{"compound": "GaPtLa₂", "space_group": "P4/mmm, no. 123", "method": "r²SCAN", "unit cell volume (Z = 1) [Å³]": 102.8}
{"compound": "ZnSrBaTeO₆", "space_group": "Cm, no. 8", "method": "BLYP", "volume of the unit cell [Å³]": 282.6, "number of formula units Z": 2}
{"compound": "K₂Mn(SO₄)₂·2H₂O", "space_group": "P-1, no. 2", "method": "rev-vdW-DF2", "unit cell volume [Å³]": 450.3, "number of atoms in the cell": 38, "volume per atom [Å³]": 11.85}
{"compound": "Cd3ZnS4", "space_group": "R3m", "method": "HSE", "unit cell volume (hexagonal axes) [Å³]": 577.7, "number of atoms in the cell": 24}
{"compound": "In4TeSeS2", "space_group": "P3m1", "method": "PET-OMAD-S+D3(BJ) (machine-learned potential)", "cell volume V [Å³]": 218.2, "number of formula units Z": 1}
{"compound": "magnesium silicon phosphide (MgSiP₂)", "space_group": "R-3m, no. 166", "method": "GGA-PBE", "volume of the conventional unit cell (hexagonal axes) [Å³]": 201.0, "number of formula units Z": 3}
{"compound": "Ga₈Cd₃", "space_group": "Immm, no. 71", "method": "PET-OMat-S (machine-learned potential)", "cell volume V (22 atoms) [Å³]": 477.9}
{"compound": "ZnTa2N4", "space_group": "Fd-3m", "method": "mBEEF", "volume of the unit cell [Å³]": 663.8, "number of formula units Z": 8}
{"compound": "AgCu3O2", "space_group": "P2", "method": "GGA-PBEsol", "volume of the conventional unit cell (12 atoms) [Å³]": 163.9}
{"compound": "AlGaZnSe₄", "space_group": "I-4, no. 82", "method": "LAK", "unit cell volume (Z = 2) [Å³]": 353.3, "volume per atom [Å³]": 25.24}
{"compound": "Sr₆SiGeO₂", "space_group": "Imm2, no. 44", "method": "r²SCAN", "cell volume [Å³]": 513.0, "number of formula units Z": 2}
{"compound": "Ga3AlPAs3", "space_group": "Pmm2", "method": "GFN1-xTB (tight binding)", "unit cell volume (8 atoms) [Å³]": 184.5}
{"compound": "AlAg₃O₃", "space_group": "R32, no. 155", "method": "WC", "unit-cell volume (hexagonal axes, 21 atoms) [Å³]": 298.2}
{"compound": "Bi4O4TeSe", "space_group": "Cmmm", "method": "SevenNet-l3i5 (machine-learned potential)", "unit-cell volume [Å³]": 399.5, "number of formula units Z": 2}
{"compound": "Cu₃V", "space_group": "I4/mmm, no. 139", "method": "SevenNet-l3i5 (machine-learned potential)", "cell volume V [Å³]": 99.67, "number of formula units Z": 2}
{"compound": "Pa₂CeNa₃Se₆", "space_group": "C2/m, no. 12", "method": "r²SCAN+rVV10", "conventional cell volume [Å³]": 630.5, "number of atoms in the cell": 24, "volume per atom [Å³]": 26.27}
{"compound": "alpha-IrV", "space_group": "Cmmm, no. 65", "method": "HSE", "unit cell volume [Å³]": 108.6, "number of atoms in the cell": 8}
{"compound": "IrLa₄O₇", "space_group": "C2/m, no. 12", "method": "r²SCAN", "cell volume V [Å³]": 372.4, "number of formula units Z": 2}
{"compound": "WTaS₂Se₂", "space_group": "P-6m2, no. 187", "method": "PBE+D3(BJ)", "unit cell volume (6 atoms) [Å³]": 115.6}
{"compound": "ordered Hf₀.₅Zr₀.₅N", "space_group": "P-6m2, no. 187", "method": "PET-MAD-S 1.6 (machine-learned potential)", "unit cell volume [Å³]": 47.09, "number of atoms in the cell": 4}
{"compound": "Zr₂HfN₂", "space_group": "P-3m1, no. 164", "method": "r²SCAN+rVV10", "unit cell volume [Å³]": 70.85, "number of atoms in the cell": 5}
{"compound": "GeSiB5", "space_group": "C2", "method": "r²SCAN", "unit-cell volume (Z = 4) [Å³]": 301.0, "volume per atom [Å³]": 10.75}
{"compound": "InAg", "space_group": "I4₁/amd, no. 141", "method": "GGA-PBEsol", "cell volume [Å³]": 158.4, "number of formula units Z": 4}
{"compound": "Cu3PS4", "space_group": "P-43m", "method": "HSE", "cell volume V [Å³]": 140.8, "number of atoms in the cell": 8}